Calculated properties

compound; space group; case; theory; remark; result
Ba3UO6; R-3; temperature: 300; Boltzmann equation in PET-OMat, on a structure that the potential relaxed and DFT didn't; -; "ratio of coherences' conductivity κC to total lattice thermal conductivity at 300 K (Boltzmann equation, machine-learned force field) 10 %; MLIP-BTE ratio of four-phonon to total scattering for heat-conducting modes at T = 300 K 5 %; phonon mean free path at 50% cumulative lattice thermal conductivity at 300 K (BTE, machine-learning potential) 52.2 nm"
ZrSSe; -; nanosheet; LDA; -; lowest zone-center optical phonon frequency (negative if imaginary) 115.7 1/cm
TiMoSiC; P63mc; -; PBEsol; -; "lowest zone-center optical phonon frequency (negative if imaginary) 110.7 1/cm; phonon-limited in-plane resistivity ρab at 300 K 29.91 μΩ·cm; ρc (phonon-limited, 300 K) 26.25 μΩ·cm; electron-phonon mass enhancement parameter λ 0.422; electron mean free path (EMFP) at 300 K 6.018 nm"
ZrGeSi; Cmcm; -; phonons alone in r²SCAN, at 300 K; -; electron mean free path λ (300 K) 15.2 nm
KCl3; Pnnm; -; r²SCAN+rVV10; -; theoretical min. direct gap 2.97 eV
AlB2-type zirconium boride; -; -; r2SCAN; -; "density of states within about 0.2 eV of the Fermi energy 0.100 states/eV per atom; ħω_p (directional average) 4.510 eV; ωp (basal plane) 4.582 eV; intraband plasma frequency ωp (E ∥ c) 4.363 eV; product of resistivity and electron mean free path, averaged over directions 23.22 10⁻¹⁶ Ω m²; ρλ figure of merit for basal-plane transport 22.45 10⁻¹⁶ Ω m²"
Si2As2Te; Cc; -; HSE06; -; theoretical min. direct gap 1.47 eV
CeScS2; R-3m; -; PBE; -; compression modulus 86 GPa
GaAs with 50% GaSb, doped with 10^18.17 cm⁻³ Zn, grown at 430 °C with anion share 0.6 and 10^−1 bar of hydrogen, annealed at 400 °C; -; -; HSE (33% exact exchange) defect energies in mass action; in holes, at the solubility limit; log10 of the doping limit per cubic centimeter 19.84
SrWMoO7; Aem2; -; r2SCAN; -; "density ρ 4.57 g cm⁻³; energy above the convex hull of competing phases 78 meV atom⁻¹; energy of cohesion 6.04 eV atom⁻¹"
AlB2-type magnesium diboride; P6/mmm; biaxial ε∥ = -0.8%, (11-20) plane; PET-OMat-S (machine-learned potential); -; lowest zone-center optical phonon frequency (negative if imaginary) 329.3 1/cm
BaGe; Cmcm; -; PBE+D3; -; "density of states within about 0.2 eV of the Fermi energy 0.331 states/eV per atom; mean Fermi velocity ⟨vF⟩ 3.600 10⁵ m/s"